Computed values

MgNbNi2Sb2 (space group P-4m2) (temperature: 300) was studied in PET-OMAD, anharmonic (SCPH), at 300 K, on a structure that the potential relaxed and DFT didn't, where its SCPH atomic volume at room temperature using a machine learning interatomic potential equals 17.88 Å³/atom and its vibrational entropy at room temperature from SCPH with a machine-learning potential equals 191.4 J/(mol K).

LiMoB4 (space group P6/mmm) was studied in PBEsol, harmonic, where its ratio of upper to lower edge frequency of the lowest phonon band gap (PBEsol, 1 if no gap) equals 1, its ZPE (PBEsol) equals 93.2 meV per atom, its PBEsol vibrational entropy S_vib at 298 K equals 72.0 J/(mol K) and its constant-volume heat capacity at 298 K (PBEsol, harmonic approximation) equals 94.8 J/(mol K).

Within PET-MAD, by thermodynamic integration, RhScSi₂ (space group Pnma) is found to have a melting temperature from a universal interatomic potential of 1501 K, a melting enthalpy ΔH_m from a foundation-model potential of 99.6 kJ/mol and a volume change on melting (universal potential) of 7.3 %.

Within PBEsol, harmonic, RaTiS3 (space group Cmc21) is found to have a ratio of upper to lower edge frequency of the lowest phonon band gap (PBEsol, 1 if no gap) of 1, a ZPE (PBEsol) of 34.3 meV per atom, a PBEsol vibrational entropy S_vib at 298 K of 174.0 J/(mol K) and a constant-volume heat capacity at 298 K (PBEsol, harmonic approximation) of 114.5 J/(mol K).

BaHgO₂ (space group P6₃/mmc) was studied in PBEsol, harmonic, where its ratio of upper to lower edge frequency of the lowest phonon band gap (PBEsol, 1 if no gap) equals 1.8, its ZPE (PBEsol) equals 41.8 meV per atom, its PBEsol vibrational entropy S_vib at 298 K equals 138.8 J/(mol K) and its constant-volume heat capacity at 298 K (PBEsol, harmonic approximation) equals 86.8 J/(mol K).

Within DFT (PBEsol), HgS₄Zn₃ (space group P-43m) is found to have an average linear CTE at room temperature of 6.061 10⁻⁶/K, an overall Grueneisen parameter (T = 300 K) of 0.740, an isobaric heat capacity C_p at room temperature of 182.80 J/(mol K) and a S(298.15 K) of 261.92 J/(mol K).

CsSrHTe (space group P-6m2) (element: Sr) was studied in PBEsol, harmonic, where its ratio of upper to lower edge frequency of the lowest phonon band gap (PBEsol, 1 if no gap) equals 1.14, its ZPE (PBEsol) equals 39.9 meV per atom, its PBEsol vibrational entropy S_vib at 298 K equals 165.2 J/(mol K), its average Sr vibrational frequency (PBEsol) equals 104 cm⁻¹, its PBEsol average force constant of strontium equals 68 N/m and its Sr RMS thermal displacement per Cartesian direction at 0 K from PBEsol equals 0.0482 Å.

Within DFT (PBEsol), zinc blende BP is found to have an average linear CTE at room temperature of 2.842 10⁻⁶/K, an overall Grueneisen parameter (T = 300 K) of 0.685, an isobaric heat capacity C_p at room temperature of 29.38 J/(mol K) and a S(298.15 K) of 19.954 J/(mol K). Experimentally, it has a linear thermal expansion coefficient of 3.65 10⁻⁶/K (zincblende), a heat capacity of 30.25 J/(mol K) (zincblende, 298.15 K) and a standard entropy of 27 J/(mol K).

Ba₂Nb₄O₉Ta (space group P4/mmm) was studied in PBEsol, quasi-harmonic to first order, at constant pressure, with the electrons' part, if any, where its PBEsol specific heat at constant pressure at room temperature equals 325 J/(mol K).

AuCa₂Sb (space group Fm-3m) was studied in PET-OMAD, quasi-harmonic to first order, at constant pressure (on a structure that the potential relaxed and DFT didn't), where its constant-pressure heat capacity at room temperature from a machine-learning potential equals 101.6 J/(mol K).

AcAl₂LaO₆ (space group P4/mmm) (at: M) was studied in r²SCAN, harmonic, where its band-edge frequency ratio f_upper/f_lower of the first phononic bandgap calculated with r2SCAN (1 if no gap exists) equals 1, its zero-point energy E_ZP from r2SCAN phonons equals 68.1 meV per atom, its vib. entropy (298 K, r2SCAN) equals 186 J/(mol K) and its r2SCAN minimum phonon frequency at M (imaginary modes shown as negative) equals 58 cm⁻¹.

LuAu2 (space group I4/mmm) was studied in PET-OMAD-S (machine-learned potential), where its lowest q = 0 optical phonon frequency ν_opt (minus sign if imaginary) equals 81.58 cm⁻¹, its average linear CTE at room temperature equals 15.08 10⁻⁶/K, its linear thermal expansivity normal to the c-axis at room temperature equals 15.38 10⁻⁶/K, its linear expansion coefficient α_∥c at room temperature equals 14.49 10⁻⁶/K, its overall Grueneisen parameter (T = 300 K) equals 2.329 and its isobaric heat capacity C_p at room temperature equals 76.05 J/(mol K).

zinc-blende CdSe (space group F-43m) was studied in PET-OMAD-S (machine-learned potential), where its average linear CTE at room temperature equals 3.205 10⁻⁶/K, its overall Grueneisen parameter (T = 300 K) equals 0.347, its isobaric heat capacity C_p at room temperature equals 48.20 J/(mol K) and its S(298.15 K) equals 86.52 J/(mol K). As measured, CdSe (P63mc) has a linear thermal expansion coefficient of 3.8 10⁻⁶/K (300 K) and a heat capacity of 11.855 cal/(mol K) (298 K). As measured, CdSe (hexagonal, P63mc) has a standard entropy of 83.3 J/(mol K) (298 K).

rock salt LaTe was studied in DFT (PBEsol), where its average linear CTE at room temperature equals 11.52 10⁻⁶/K, its overall Grueneisen parameter (T = 300 K) equals 1.706, its isobaric heat capacity C_p at room temperature equals 50.60 J/(mol K) and its S(298.15 K) equals 89.76 J/(mol K). When it is measured, the linear thermal expansion coefficient is 18 10⁻⁶/K (293 to 573 K, X-ray).

Within a learned potential, harmonic, on a structure that the potential relaxed and DFT didn't, Au₃In₃LaTl (space group Pmm2) (element: La) is found to have an upper edge divided by lower edge of the lowest-frequency gap in the phonon spectrum computed with a machine-learning force field (1 without a gap) of 1, a zero-point vibrational energy (ZPVE) from a machine-learning interatomic potential of 17.6 meV per atom, a vibrational entropy at 298 K from a machine-learning potential of 384.0 J/(mol K), a MLIP-predicted mean lanthanum phonon frequency of 70 cm⁻¹ and an rms displacement of La along one axis at 298 K from a machine-learned potential of 0.115 Å.

Within r²SCAN, harmonic, CaHg₂ (space group I4/mmm) is found to have a band-edge frequency ratio f_upper/f_lower of the first phononic bandgap calculated with r2SCAN (1 if no gap exists) of 1.51, a zero-point energy E_ZP from r2SCAN phonons of 16.2 meV per atom and a vib. entropy (298 K, r2SCAN) of 153.6 J/(mol K).

zinc-blende SiGe (space group F-43m) was studied in PET-OMAD-S (machine-learned potential), where its average linear CTE at room temperature equals 3.825 10⁻⁶/K, its overall Grueneisen parameter (T = 300 K) equals 0.518, its isobaric heat capacity C_p at room temperature equals 43.30 J/(mol K) and its S(298.15 K) equals 51.90 J/(mol K).

cubic antiperovskite Cu₃NPd was studied in PBEsol, quasi-harmonic to first order, at constant pressure, where its PBEsol specific heat at constant pressure at room temperature equals 110.5 J/(mol K).

wurtzite SeZn (space group P6₃mc) was studied in PET-OMAD-S (machine-learned potential), where its S(298.15 K) equals 72.78 J/(mol K). As measured, SeZn (α, F-43m) has a standard entropy of 71.94 J/(mol K) (298.15 K, third law, selected value, low-temperature heat capacity).

GeSi7 (space group R3m) was studied in DFT (PBEsol), where its S(298.15 K) equals 166.40 J/(mol K).

AlHoLiPr (space group F-43m) was studied in PBEsol, quasi-harmonic to first order, at constant pressure, where its PBEsol specific heat at constant pressure at room temperature equals 96.8 J/(mol K).

Within DFT (PBEsol), HfNi₂Si₂ (space group I4/mmm) is found to have a lowest q = 0 optical phonon frequency ν_opt (minus sign if imaginary) of 139.2 cm⁻¹, an average linear CTE at room temperature of 8.788 10⁻⁶/K, an overall Grueneisen parameter (T = 300 K) of 1.813, an isobaric heat capacity C_p at room temperature of 111.70 J/(mol K) and a S(298.15 K) of 132.75 J/(mol K).

Within r²SCAN+rVV10, harmonic, CsBaBi (space group P4/nmm) (element: Cs) is found to have a band-edge frequency ratio f_upper/f_lower of the first phononic bandgap calculated with r2SCAN (1 if no gap exists) of 1, a zero-point energy E_ZP from r2SCAN phonons of 10.5 meV per atom, a vib. entropy (298 K, r2SCAN) of 183.3 J/(mol K), a r²SCAN-calculated harmonic lattice heat capacity C_v at 298 K of 74.4 J/(mol K), an average vibrational frequency of Cs (r2SCAN) of 38 cm⁻¹ and an RMS displacement of Cs along one axis at 298 K (r2SCAN+rVV10) of 0.260 Å.

Within PET-OMAD, harmonic, at constant volume, on a structure that the potential relaxed and DFT didn't, HInPbSr (space group P3m1) (element: Sr) is found to have a constant-volume heat capacity C_V at 298 K (MLIP, harmonic approximation) of 85.6 J/(mol K).

Within DFT (PBEsol), F₄K₃Rb (space group Pm-3m) is found to have an average linear CTE at room temperature of 33.97 10⁻⁶/K, an overall Grueneisen parameter (T = 300 K) of 1.649, an isobaric heat capacity C_p at room temperature of 199.68 J/(mol K) and a S(298.15 K) of 284.24 J/(mol K).

Within a learned potential, harmonic, at constant volume, on a structure that the potential relaxed and DFT didn't, As₂NaPt₂Y (space group P6₃/mmc) is found to have a constant-volume heat capacity C_V at 298 K (MLIP, harmonic approximation) of 143.4 J/(mol K).

CsTe₂Y (space group R-3m) was studied in DFT (PBEsol), where its S(298.15 K) equals 192.48 J/(mol K), its ⟨ε_∞⟩ equals 6.907 and its isotropically averaged refractive index n(λ → ∞) equals 2.628.

NaAuF4 (space group I4/mcm) (element: Na) was studied in a learned potential, harmonic, on a structure that the potential relaxed and DFT didn't, where its upper edge divided by lower edge of the lowest-frequency gap in the phonon spectrum computed with a machine-learning force field (1 without a gap) equals 1.91, its zero-point vibrational energy (ZPVE) from a machine-learning interatomic potential equals 49.7 meV per atom, its vibrational entropy at 298 K from a machine-learning potential equals 164.4 J/(mol K), its MLIP-predicted mean sodium phonon frequency equals 164 cm⁻¹ and its rms displacement of Na along one axis at 298 K from a machine-learned potential equals 0.130 Å.

NaLuO2 (space group R-3m) (element: Na) was studied in PBEsol, harmonic, at constant volume, where its constant-volume heat capacity at 298 K (PBEsol, harmonic approximation) equals 84.4 J/(mol K).

Within PBEsol with the coupling to phonons, cubic Nb₃Sn is found to have a γ of 82.33 mJ/(mol K²). In experiments on it, the Sommerfeld coefficient is 54.8 mJ/(mol K²) (A15).

AlTiZr (space group P6₃/mmc) was studied in PBEsol, harmonic, where its ratio of upper to lower edge frequency of the lowest phonon band gap (PBEsol, 1 if no gap) equals 1.04, its ZPE (PBEsol) equals 37.9 meV per atom, its PBEsol vibrational entropy S_vib at 298 K equals 86.1 J/(mol K) and its constant-volume heat capacity at 298 K (PBEsol, harmonic approximation) equals 68.4 J/(mol K).

Within PBEsol, harmonic, CdInPt (space group F-43m) is found to have a ratio of upper to lower edge frequency of the lowest phonon band gap (PBEsol, 1 if no gap) of 1, a ZPE (PBEsol) of 20.4 meV per atom, a PBEsol vibrational entropy S_vib at 298 K of 129.3 J/(mol K) and a constant-volume heat capacity at 298 K (PBEsol, harmonic approximation) of 72.9 J/(mol K).